Crystal	Space group	System	Functional	Remark	Result
K-Pd-Bi compound K$_{2}$PdBi$_{2}$	Cmcm, orthorhombic	-	r²SCAN+rVV10	-	electron effective mass m* 0.13 m_0
MgTe (magnesium telluride)	R$\bar{3}$m, rhombohedral	-	r²SCAN+rVV10	-	effective hole mass parallel to the ab plane 2.0 m_0; effective hole mass along the crystallographic c axis 0.26 m_0
CuSiO$_{3}$	Pmma, orthorhombic	-2.4% biaxial strain in the (001) plane, other dimensions held	HSE06+D3(BJ)	not the ground state	magnetization M 0.20 Bohr magnetons per atom
InSnIBr$_{2}$	C2/m, monoclinic	-	PET-MAD-S 1.6 (machine-learned potential)	-	volume 39.2 Å³ per atom
SrGa$_{2}$O$_{4}$ (strontium gallium oxide)	P2$_{1}$/c, monoclinic	p-type conduction	hybrid DFT (HSE06)	The holes are so heavy that they may hop rather than move in bands, which the calculation assumes	peak thermoelectric power factor per relaxation time at 300 K 3.4 ×10¹⁰ W/(m K² s); peak thermoelectric power factor per relaxation time at 600 K 4.8 ×10¹⁰ W/(m K² s); peak thermoelectric power factor per relaxation time at 900 K 4.9 ×10¹⁰ W/(m K² s)
MgCl$_{2}$·H$_{2}$O	Pnma, orthorhombic	-	GW (G₀W₀@r²SCAN)	-	calculated band-gap energy 9.03 eV
Hf$_{3}$Pd$_{2}$N (hafnium palladium nitride)	Cmmm, orthorhombic	-	DFT (r2SCAN)	-	V$_{zz}$(N) 1.58 ×10²¹ V/m²; η$_{Q}$(N) 0.50; modulus of the nitrogen nuclear quadrupole coupling e²Qq/h 0.780 MHz; highest-frequency N NQR line 0.682 MHz
La$_{5}$RuTe$_{4}$ (lanthanum ruthenium telluride)	I4/m, tetragonal	-	r²SCAN+rVV10	-	R at λ = 450 nm 35 %; R at λ = 550 nm 34 %; R at λ = 633 nm 30 %; R at λ = 650 nm 29 %